Calculated properties

Cu2ZnSiTe2S2 (C2), S on Te's site, in the growth that favours it most / r2SCAN with HSE06 band edges / defect formation energy of the 0 charge state for EF at the valence band edge: 0.16 eV / defect formation energy of the -1 charge state for EF at the valence band edge: 2.26 eV
3R-AgInO2, O_i defect, assuming phase equilibrium with the bulk decomposition products / r2SCAN with HSE06 band edges (remark: further charges may be stable) / defect formation energy of the 0 charge state for EF at the valence band edge: 1.84 eV / defect formation energy of the -1 charge state for EF at the valence band edge: 3.64 eV
V2O3(SeO3)2 (P21/c), Vac_V defect, 4e site at (0.39, 0.13, 0.63), most favorable growth conditions for the defect / r2SCAN+rVV10 with HSE06 band edges / defect formation energy of the -3 charge state for EF at the valence band edge: 12.73 eV / defect formation energy of the -4 charge state for EF at the valence band edge: 16.08 eV / defect formation energy of the -5 charge state for EF at the valence band edge: 18.65 eV
half-Heusler ScAuSn (F-43m), Ba_Au defect, growth conditions most conducive to defect formation / r2SCAN with HSE06 band edges / defect formation energy of the +1 charge state for EF at the valence band edge: 6.32 eV / defect formation energy of the 0 charge state for EF at the valence band edge: 6.41 eV
Ag2BeSnSe4 (I-4), Cr_Sn defect, growth conditions most conducive to defect formation / r2SCAN+rVV10 with HSE06 band edges / defect formation energy of the +2 charge state for EF at the valence band edge: 1.84 eV / defect formation energy of the +1 charge state for EF at the valence band edge: 1.42 eV / defect formation energy of the 0 charge state for EF at the valence band edge: 1.28 eV / defect formation energy of the -1 charge state for EF at the valence band edge: 2.33 eV / defect formation energy of the -2 charge state for EF at the valence band edge: 4.17 eV
CdC4N2H4Cl2 (C2/m), Br_Cl defect, assuming phase equilibrium with the bulk decomposition products / r2SCAN+rVV10 with HSE06 band edges (remark: further charges may be stable) / defect formation energy of the 0 charge state for EF at the valence band edge: 0.02 eV
Al2Si2O7 (C2/m), Ti_Al defect, growth conditions most conducive to defect formation / r2SCAN with HSE06 band edges (remark: The perfect crystal gains by a distortion that a defect or a carrier set off in another calculation, so it is probably unstable at 0 K, and these numbers are for the undistorted form; Its formation energy is below zero at every Fermi level, so either the crystal takes up this defect in bulk, or a competing phase that would limit it isn't listed) / defect formation energy of the +1 charge state for EF at the valence band edge: -3.84 eV / defect formation energy of the 0 charge state for EF at the valence band edge: -0.66 eV / defect formation energy of the -1 charge state for EF at the valence band edge: 5.08 eV / defect formation energy of the -2 charge state for EF at the valence band edge: 12.39 eV / defect formation energy of the -3 charge state for EF at the valence band edge: 18.67 eV
BaCa2(CO3)2F2 (Cmcm), V_Ba defect, growth conditions most conducive to defect formation / r2SCAN with HSE06 band edges (remark: further charges may be stable) / defect formation energy of the -1 charge state for EF at the valence band edge: 4.79 eV / defect formation energy of the -2 charge state for EF at the valence band edge: 7.01 eV
guanajuatite (Bi2Se3), V_Bi defect, growth environment most conducive to this defect, lattice site 4c (0.01, 0.25, 0.17) / r2SCAN+rVV10 with HSE06 band edges / defect formation energy of the +3 charge state for EF at the valence band edge: -0.50 eV / defect formation energy of the +2 charge state for EF at the valence band edge: 0.31 eV / defect formation energy of the +1 charge state for EF at the valence band edge: 0.32 eV / defect formation energy of the 0 charge state for EF at the valence band edge: 1.58 eV / defect formation energy of the -1 charge state for EF at the valence band edge: 2.04 eV / defect formation energy of the -2 charge state for EF at the valence band edge: 3.23 eV
clinobarylite (BaBe2Si2O7), V_Si defect, growth conditions most conducive to defect formation / r2SCAN with HSE06 band edges (remark: further charges may be stable) / defect formation energy of the +2 charge state for EF at the valence band edge: 2.01 eV / defect formation energy of the +1 charge state for EF at the valence band edge: 3.64 eV / defect formation energy of the 0 charge state for EF at the valence band edge: 5.79 eV / defect formation energy of the -1 charge state for EF at the valence band edge: 8.88 eV / defect formation energy of the -2 charge state for EF at the valence band edge: 12.10 eV / defect formation energy of the -3 charge state for EF at the valence band edge: 16.29 eV
chalcopyrite MgSiP2 (I-42d), interstitial P, in the growth that favours it most / r2SCAN with HSE06 band edges / defect formation energy of the +3 charge state for EF at the valence band edge: 1.27 eV / defect formation energy of the +2 charge state for EF at the valence band edge: 1.68 eV / defect formation energy of the +1 charge state for EF at the valence band edge: 1.54 eV / defect formation energy of the 0 charge state for EF at the valence band edge: 2.56 eV / defect formation energy of the -1 charge state for EF at the valence band edge: 3.87 eV
WSb2O6 (P-1), C_O defect, Wyckoff position 2i (0.02, 0.74, 0.94), at the chemical potential limit that most favours the defect / r2SCAN with HSE06 band edges / defect formation energy of the +4 charge state for EF at the valence band edge: -3.11 eV / defect formation energy of the +2 charge state for EF at the valence band edge: 0.63 eV / defect formation energy of the -1 charge state for EF at the valence band edge: 6.55 eV / defect formation energy of the -2 charge state for EF at the valence band edge: 7.87 eV